Simulation summary

[r2SCAN shifted to the HSE06 gap] CuScS2 [R3m]: calculated onset energy in excess of the band gap E_g = 1.06 eV, energy at which direct absorption first reaches 10 per micrometre = 2.73 eV, absorption coefficient at 589 nm from direct transitions = 0.00 per μm, ideal PCE at 0.5 μm absorber thickness (direct transitions only) = 5.0 %
[r2SCAN+rVV10 shifted to the HSE06 gap] Bi2Te3 [R-3c]: calculated onset energy in excess of the band gap E_g = 0.33 eV, energy at which direct absorption first reaches 10 per micrometre = 1.54 eV, absorption coefficient at 589 nm from direct transitions = 88 per μm, ideal PCE at 0.5 μm absorber thickness (direct transitions only) = 20.6 %
[r2SCAN+rVV10 shifted to the HSE06 gap] LaCuSe2 [P2_1/c]: calculated onset energy in excess of the band gap E_g = 0.04 eV, energy at which direct absorption first reaches 10 per micrometre = 2.25 eV, absorption coefficient at 589 nm from direct transitions = 7.1 per μm, ideal PCE at 0.5 μm absorber thickness (direct transitions only) = 18.2 %
[r2SCAN shifted to the HSE06 gap with spin–orbit coupling] Ca8Bi4H2O [I4/mmm]: calculated onset energy in excess of the band gap E_g = 0.49 eV, energy at which direct absorption first reaches 10 per micrometre = 2.12 eV, absorption coefficient at 589 nm from direct transitions = 9.6 per μm, ideal PCE at 0.5 μm absorber thickness (direct transitions only) = 18.1 %
[r2SCAN+U shifted to the HSE06 gap] RaNi4O8 [R-3m]: calculated onset energy in excess of the band gap E_g = 0.31 eV, energy at which direct absorption first reaches 10 per micrometre = 2.63 eV, absorption coefficient at 589 nm from direct transitions = 1.6 per μm, ideal PCE at 0.5 μm absorber thickness (direct transitions only) = 19.7 %
[r2SCAN shifted to the HSE06 gap] Tl2BiU3O12 [R-3m]: calculated onset energy in excess of the band gap E_g = 1.32 eV, energy at which direct absorption first reaches 10 per micrometre = 2.10 eV, ideal PCE at 0.5 μm absorber thickness (direct transitions only) = 5.2 %
[r2SCAN+U shifted to the HSE06 gap] Mn2NbV3O12 [C2/m]: calculated onset energy in excess of the band gap E_g = 0.24 eV, energy at which direct absorption first reaches 10 per micrometre = 3.17 eV, absorption coefficient at 589 nm from direct transitions = 0.00 per μm, ideal PCE at 0.5 μm absorber thickness (direct transitions only) = 13.3 %
[r2SCAN+U shifted to the HSE06 gap] Rb2MoF6 [P-3m1]: calculated onset energy in excess of the band gap E_g = 3.23 eV, energy at which direct absorption first reaches 10 per micrometre = 5.53 eV, absorption coefficient at 589 nm from direct transitions = 0.00 per μm, ideal PCE at 0.5 μm absorber thickness (direct transitions only) = 1.4 %
[r2SCAN+rVV10 shifted to the HSE06 gap] BeIn2Se4 [I-4]: calculated onset energy in excess of the band gap E_g = 0.04 eV, energy at which direct absorption first reaches 10 per micrometre = 3.17 eV, absorption coefficient at 589 nm from direct transitions = 0.00 per μm, ideal PCE at 0.5 μm absorber thickness (direct transitions only) = 17.1 %
[r2SCAN+U shifted to the HSE06 gap] InMoO4 [C2/c]: calculated onset energy in excess of the band gap E_g = 0.39 eV, energy at which direct absorption first reaches 10 per micrometre = 3.39 eV, absorption coefficient at 589 nm from direct transitions = 0.54 per μm, ideal PCE at 0.5 μm absorber thickness (direct transitions only) = 16.3 %
[r2SCAN+U shifted to the HSE06 gap] CaCoOsO6 [P312]: calculated onset energy in excess of the band gap E_g = 0.06 eV, energy at which direct absorption first reaches 10 per micrometre = 2.16 eV, absorption coefficient at 589 nm from direct transitions = 4.3 per μm, ideal PCE at 0.5 μm absorber thickness (direct transitions only) = 28.5 %
[r2SCAN+rVV10 shifted to the HSE06 gap] CsVCl14 [C2]: calculated onset energy in excess of the band gap E_g = 0.01 eV, energy at which direct absorption first reaches 10 per micrometre = 1.22 eV, ideal PCE at 0.5 μm absorber thickness (direct transitions only) = 26.6 %
[r2SCAN+rVV10 shifted to the HSE06 gap] Cs2K3NiAs2 [P63/mmc]: calculated onset energy in excess of the band gap E_g = 0.17 eV, energy at which direct absorption first reaches 10 per micrometre = 1.55 eV, absorption coefficient at 589 nm from direct transitions = 11 per μm, ideal PCE at 0.5 μm absorber thickness (direct transitions only) = 20.3 %
[r2SCAN shifted to the HSE06 gap] BaMnPtO6 [P312]: calculated onset energy in excess of the band gap E_g = 0.32 eV, energy at which direct absorption first reaches 10 per micrometre = 1.62 eV, absorption coefficient at 589 nm from direct transitions = 51 per μm, ideal PCE at 0.5 μm absorber thickness (direct transitions only) = 22.9 %
[r2SCAN+rVV10 shifted to the HSE06 gap] Eu2SeBr2 [P-3m1]: calculated onset energy in excess of the band gap E_g = 0.18 eV, energy at which direct absorption first reaches 10 per micrometre = 2.11 eV, absorption coefficient at 589 nm from direct transitions = 9.5 per μm, ideal PCE at 0.5 μm absorber thickness (direct transitions only) = 18.9 %
[r2SCAN shifted to the HSE06 gap] Ca7V3N9 [P2_1/m]: calculated onset energy in excess of the band gap E_g = 0.01 eV, absorption coefficient at 589 nm from direct transitions = 6.4 per μm, ideal PCE at 0.5 μm absorber thickness (direct transitions only) = 32.5 %
[r2SCAN shifted to the HSE06 gap] Li3NpSb2Se6 [C2/m]: calculated onset energy in excess of the band gap E_g = 0.43 eV, energy at which direct absorption first reaches 10 per micrometre = 2.58 eV, absorption coefficient at 589 nm from direct transitions = 0.19 per μm, ideal PCE at 0.5 μm absorber thickness (direct transitions only) = 14.4 %
[r2SCAN shifted to the HSE06 gap] RbUPuO6 [C2/m]: calculated onset energy in excess of the band gap E_g = 0.15 eV, energy at which direct absorption first reaches 10 per micrometre = 3.38 eV, absorption coefficient at 589 nm from direct transitions = 0.00 per μm, ideal PCE at 0.5 μm absorber thickness (direct transitions only) = 8.4 %
[r2SCAN shifted to the HSE06 gap with spin–orbit coupling] Na2BiAsTe4 [P2/m]: calculated onset energy in excess of the band gap E_g = 0.22 eV, energy at which direct absorption first reaches 10 per micrometre = 1.38 eV, absorption coefficient at 589 nm from direct transitions = 37 per μm, ideal PCE at 0.5 μm absorber thickness (direct transitions only) = 25.1 %
[r2SCAN shifted to the HSE06 gap] Ca3ReO6 [P21/c]: calculated onset energy in excess of the band gap E_g = 0.05 eV, energy at which direct absorption first reaches 10 per micrometre = 1.44 eV, absorption coefficient at 589 nm from direct transitions = 17 per μm, ideal PCE at 0.5 μm absorber thickness (direct transitions only) = 24.5 %
[r2SCAN+U+rVV10 shifted to the HSE06 gap] CsAg2CrCl8 [P-1]: calculated onset energy in excess of the band gap E_g = 0.02 eV, energy at which direct absorption first reaches 10 per micrometre = 1.45 eV, ideal PCE at 0.5 μm absorber thickness (direct transitions only) = 31.9 %
[r2SCAN shifted to the HSE06 gap with spin–orbit coupling] Cs2K2ZnBi2 [R-3m]: calculated onset energy in excess of the band gap E_g = 0.52 eV, energy at which direct absorption first reaches 10 per micrometre = 1.86 eV, absorption coefficient at 589 nm from direct transitions = 18 per μm, ideal PCE at 0.5 μm absorber thickness (direct transitions only) = 19.1 %
[r2SCAN shifted to the HSE06 gap] SmDy2ErN4 [P2/m] (remark: 4f levels left out): calculated onset energy in excess of the band gap E_g = 0.21 eV, energy at which direct absorption first reaches 10 per micrometre = 1.23 eV, absorption coefficient at 589 nm from direct transitions = 22 per μm, ideal PCE at 0.5 μm absorber thickness (direct transitions only) = 23.3 %
[r2SCAN shifted to the HSE06 gap] EuCuScS3 [Cmcm]: calculated onset energy in excess of the band gap E_g = 0.03 eV, energy at which direct absorption first reaches 10 per micrometre = 1.58 eV, absorption coefficient at 589 nm from direct transitions = 13 per μm, ideal PCE at 0.5 μm absorber thickness (direct transitions only) = 31.9 %